Simulation summary

D019 MoCo3, biaxially strained by +1% in the (0001) plane
functional: DFT (LDA)
calculated band gap: 0.0 eV

Ag3CrO4F (space group P-43m)
functional: r²SCAN + SOC
remark: The undoped crystal's own electrons and holes change the coefficient by 10 μV/K or more up to 10¹⁸ per cm³ at 900 K, and the second set's often at heavier doping and lower temperature too. Those values hang on the gap, and on giving electrons and holes the same relaxation time. r2SCAN usually makes a gap too narrow. HSE06 gives these bands a gap of 2.45 eV
intrinsic σ/τ at 900 K: 0.0023 ×10¹⁸ per Ω m s

Cs2CaP2O6 (space group R-3m)
functional: DFT (r2SCAN)
principal component of the electric field gradient at the cesium site: 8.22 ×10²¹ V/m²
asymmetry parameter η of the Cs EFG tensor: 0.00
modulus of the cesium nuclear quadrupole coupling e²Qq/h: 0.682 MHz
highest NQR transition frequency for Cs: 0.146 MHz
principal component of the electric field gradient at the calcium site: 1.95 ×10²¹ V/m²
asymmetry parameter η of the Ca EFG tensor: 0.00

zirconium nitride Zr3N4 (space group Fd-3m)
functional: DFT (r2SCAN)
principal component of the electric field gradient at the nitrogen site: -0.12 ×10²¹ V/m²
asymmetry parameter η of the N EFG tensor: 0.00
modulus of the nitrogen nuclear quadrupole coupling e²Qq/h: 0.059 MHz
highest NQR transition frequency for N: 0.045 MHz

K3PdHg2 intermetallic (space group Pnma), (102)-oriented surface
functional: DFT (r2SCAN)
workfunction: 2.3 eV

palladium zinc tin germanide Pd4Zn2SnGe (space group P4/mmm), Ni_Zn center (8-fold site), 1 of 8 replaced
functional: DFT-PBEsol
substitutional energy: 0.7 eV

potassium copper oxide KCu3O4 (space group P4/mmm)
functional: r²SCAN+U+rVV10
modulus of rigidity: 32 GPa
elastic modulus (E): 82 GPa

Sc5NiIn4 intermetallic (space group P4/mmm)
functional: DFT (r2SCAN)
plasma frequency ω_p: 3.95 eV
rms Fermi velocity ⟨v_F²⟩^(1/2): 4.85 ×10⁵ m/s
ρ_0λ product: 16.8 ×10⁻¹⁶ Ω m²
ħω_p,min: 3.60 eV
plasma frequency along the direction where it is highest: 4.11 eV
ρ × λ (best axis): 15.1 ×10⁻¹⁶ Ω m²

V3Si on Ga2AsP(110)
functional: DFT (r2SCAN)
areal energy density of the interface: 0.97 J m⁻²

amorphous Fe77B23
functional: DFT (r2SCAN)
remark: a learned potential made the glass
phonon heat capacity C_v(100 K) in the harmonic approximation: 0.231 J/g·K
phonon heat capacity C_v(150 K) in the harmonic approximation: 0.334 J/g·K
phonon heat capacity C_v(200 K) in the harmonic approximation: 0.397 J/g·K
phonon heat capacity C_v(250 K) in the harmonic approximation: 0.437 J/g·K
phonon heat capacity C_v(300 K) in the harmonic approximation: 0.464 J/g·K
phonon heat capacity C_v(400 K) in the harmonic approximation: 0.496 J/g·K

ZrTi2Ni9 intermetallic (space group R3m)
functional: DFT (r2SCAN)
ρλ along the worst axis: 51.6 ×10⁻¹⁶ Ω m²

In4GaSn intermetallic (space group C2/m)
functional: DFT (r2SCAN)
formation energy from the elements: 0.1 eV/atom

CsRbWS4 (space group P21/m)
functional: r²SCAN+rVV10
conduction-band density-of-states effective mass: 4.8 m₀
effective density of states for electrons at room temperature: 2.6e+20 per cm³
energy separation to the next conduction band: 0.00 eV
hole mass: 1.6 m₀
valence-band density-of-states effective mass: 3.2 m₀
N_V (300 K): 1.4e+20 per cm³

thortveitite-type Cu2As2O7
functional: DFT (r2SCAN)
stiffness matrix element C46: 20.1 GPa

Sn2VMo2Te10 (space group P-3m1)
functional: PBEsol+DMFT
largest paramagnetic-state d-shell local moment at long times: 1.925 Bohr magnetons
largest instantaneous d-shell magnetic moment: 2.501 Bohr magnetons
mass enhancement factor: 1.908

thorium tungsten boride ThWB4 (space group Cmmm)
functional: DFT (r2SCAN)
magnetization M: 0.0 μB/atom